First-principles data

Task: estimate the DFT-PBEsol result for Y₃InN₄ (Cmmm).
Answer: unit cell volume 222.5 Å³ and number of formula units Z 2

Q: What does DFT-PBEsol give for Ru₆CoRhAl₈ (Cmmm)?
A: The unit cell volume is 414.4 Å³ and the number of atoms in the cell is 32.

Task: estimate the DFT (r2SCAN) result for BaLuHO₂ (Imma).
Answer: unit cell volume 311.8 Å³ and number of atoms in the cell 20

Task: estimate the hybrid DFT (HSE06) result for Mn₂FeZn (P4/mmm) (remark: doubtful: it relaxed to a cell whose proportions differ from the given one's by over 8%).
Answer: unit cell volume (4 atoms) 59.63 Å³

Task: estimate the DFT-PBE result for NaBiS2 (C2/m).
Answer: unit cell volume (Z = 2) 195.3 Å³ and volume per atom 24.41 Å³

Task: estimate the r2SCAN+rVV10 result for CsPd₂AlGe (I4/mmm).
Answer: unit cell volume 446.8 Å³, number of atoms in the cell 20 and volume per atom 22.34 Å³

Q: What does DFT (r2SCAN) give for Cd₂MgS₃ (I4/mmm)?
A: The unit cell volume is 234.4 Å³ and the number of formula units Z is 2.

Q: What does r2SCAN+rVV10 give for cubic perovskite PbTiO₃?
A: The unit cell volume (Z = 1) is 60.45 Å³.

Task: estimate the r2SCAN+rVV10 result for CsSnI₃ (R-3m).
Answer: unit cell volume (hexagonal axes, 45 atoms) 2071 Å³

Q: What does DFT-PBE give for CrIr3 (P63/mmc)?
A: The unit cell volume is 110.5 Å³ and the number of atoms in the cell is 8.

Q: What does PBE+D3(BJ) give for TiSnS₄ (C2/m)?
A: The unit cell volume (12 atoms) is 244.8 Å³.

Task: estimate the PET-OMat-S (machine-learned potential) result for ZrTiPd (P4/mmm).
Answer: unit cell volume 109.2 Å³ and number of atoms in the cell 6

Q: What does DFT-PBE give for Pb₂SnSSe₂ (Immm)?
A: The unit cell volume is 344.5 Å³ and the number of atoms in the cell is 12.

Q: What does SevenNet-0 (machine-learned potential) give for Pd₂NiSn (Pmmn)?
A: The unit cell volume (8 atoms) is 123.8 Å³.

Task: estimate the hybrid DFT (HSE06) result for Zr₂SiGeO₈ (I-4m2).
Answer: unit cell volume 271.2 Å³, number of atoms in the cell 24 and volume per atom 11.30 Å³

Task: estimate the DFT (r2SCAN) result for YScAgZn (F-43m).
Answer: unit cell volume 342.1 Å³ and number of atoms in the cell 16